DFT results

AsCrFeO3Sr2 (P4/nmm) by r2SCAN => volume per atom 15.3 Å3/atom